First-principles data

When Ag2ScY in #225 is calculated with r2SCAN, the elastic constant (C11) is 110 GPa, the elastic constant (C12) is 63.8 GPa and the elastic constant (C44) is 29.7 GPa.
When conduction-band electrons in double perovskite ScBa2SbO6 is calculated with HSE06 with spin–orbit coupling, the highest power factor over relaxation time (300 K) is 9.4 ×10¹⁰ W/(m K² s), the highest power factor over relaxation time (600 K) is 27 ×10¹⁰ W/(m K² s) and the highest power factor over relaxation time (900 K) is 48 ×10¹⁰ W/(m K² s).
When the (010) surface of LiC2HO2 in P-1 (9.4 Å film) is calculated with HSE06, the distance between the film's outermost nuclei is 7.769 Å and the shortest distance between two atoms is 1.082 Å.
We ran LDA on AuBa2P in #225 and found that its mean electron effective mass is 0.11 electron masses.
When Ir2Ta in #65 (-4.5% uniaxial strain along [100]) is calculated with r2SCAN, the longest distance from Ir to its first shell of neighbours is 2.941 Å and the mean transverse strain is 1.665 %.
When Bi2FeHo6 in #189 is calculated with r2SCAN+rVV10 (remark: 4f levels left out), the computed band gap is 0.00 eV.
We ran dielectric-dependent PBE0 on the Er2Si2O7/GaN insulator-semiconductor interface (remark: a learned potential made the glass; 4f levels left out) and found that its computed insulator gap is 7.301 eV.
When a random alloy of CuAlTe1.792Se0.208 in I-42d is calculated with HSE06, the computed band gap is 2.13 eV.
When SrBaNF in #160 is calculated with DD-r2SCANH, the computed band gap is 3.36 eV.
We ran r2SCAN+rVV10 on Pnma TcP3 (100)/P63mc ZnO (10-10) and found that its work of separation is 1.52 J/m², its shortest distance across is 1.70 Å and its interface dipole is 0.58 eV.
When VNa7O6(0 0 1) surface in #33 is calculated with r2SCAN (remark: may be polar), the surface energy is 0.49 J/m².
When FrHF2 in #140 is calculated with r2SCAN shifted to the HSE06 gap, the refractive index at 589 nm (across c) is 1.50 and the refractive index at 589 nm (along c) is 1.49.
We ran r2SCANh on Ga3Ce3Ge2O10S3 in #190 and found that its computed least direct gap is 2.40 eV.
We ran r2SCAN on Cu2ZnAl2Se5 in Cm and found that its hole mass (harmonic mean over directions) is 0.684 m_e.
When Mg_Zn–Al_Ga in indium gallium zinc oxide in #10 (an ordered alloy) is calculated with HSE06, the binding energy (positive if they attract) (Al_Ga(0) + Mg_Zn(0) → Al_Ga–Mg_Zn(0)) is 0.01 eV.
We ran r2SCAN on Ga2Ir3Ti in #123 and found that its resistivity times mean free path along worst axis is 14.5 ×10⁻¹⁶ Ω m².
When ZnS in P3m1 is calculated with r2SCAN (remark: signs depend on the cell's orientation), the second-harmonic coefficient (d33) is -11.5 pm/V, the second-harmonic coefficient (d31) is 5.30 pm/V and the second-harmonic coefficient (d22) is 0.00 pm/V.
When Sr5N2SeS in #8 is calculated with GLLB-SC, the mean electron effective mass is 0.34 electron masses.
We ran optB86b-vdW on Co2IrLa in #12 and found that its density of states within about 0.2 eV of the Fermi level is 1.139 states/eV per atom, its mean Fermi velocity is 2.092 10⁵ m/s, its spin polarisation near the Fermi level is -62.48 % and its largest spin moment on one atom is 0.914 μB.
We ran r2SCAN on InZr3Sc3 in #176 and found that its shear modulus is 30.2 GPa, its Young's modulus is 79.9 GPa, its Poisson ratio is 0.32, its density is 5.28 g/cm³, its hydrostatic bulk modulus is 74.3 GPa and its universal anisotropy index is 0.16.
We ran r2SCAN on Ni4Zn3 in I4/mmm and found that its bulk modulus is 158 GPa.
When CuPtPd3 in #11 is calculated with r2SCAN, the net magnetic moment is 0.27 μB per atom.
When SrW2O6 in C2/m is calculated with r2SCAN+U, the shear modulus is 39.6 GPa, the Young's modulus is 105 GPa, the Poisson ratio is 0.32, the density is 7.07 g/cm³, the hydrostatic bulk modulus is 86.2 GPa and the universal anisotropy index is 1.4.
When Li2H4O2BrI in Pmm2 (-0.5% uniaxial strain along [001]) is calculated with SevenNet-0+D3(BJ) (machine-learned potential), the energy relative to the unstrained cell is 0.034 meV/atom and the uniaxial stress, positive in tension is -0.158 GPa.
We ran r2SCAN with spin–orbit coupling on Pd6MnGe in #123 and found that its spin magnetisation is 0.48 T.
We ran r2SCAN+rVV10 on BiY5Te4 in #139 and found that its permittivity at 633 nm (ε1) is 1.0 and its permittivity at 633 nm (ε2) is 4.0.
When Pt3Ir2 in #166 is calculated with vdW-DF, the computed band gap is 0.00 eV.
When Al3InP2Sb2 in #160 is calculated with r2SCAN+SOC, the hole mass (harmonic mean over directions) is 0.229 m_e.
When TiLaRbSe4 in #11 is calculated with HSE06, the computed least direct gap is 2.60 eV and the computed band gap with spin-orbit coupling is 2.52 eV.
We ran r2SCAN+rVV10 with HSE06 band edges on the F-43m CuI (110)/F-43m SiC (110) heterointerface and found that its valence offset (film less substrate) is 0.53 eV and its conduction offset (film less substrate) is 0.87 eV.
When TaTiBa2S6 in #166 is calculated with r2SCAN, the electron density of states mass is 0.97 m_e, the effective density of conduction states at 300 K is 2.4e+19 per cm³, the distance to the next conduction band is 0.00 eV, the hole mass is 1.5 m_e, the hole density of states mass is 4.4 m_e and the effective density of valence states at 300 K is 2.3e+20 per cm³.
We ran r2SCAN on L12 Ni3V and found that its largest atomic moment is 1.14 μB, its magnetisation is 0.00 T, its size of the spin polarisation at Fermi level is 0.00 % and its lead of parallel spins over the best other order is -18 meV per magnetic atom.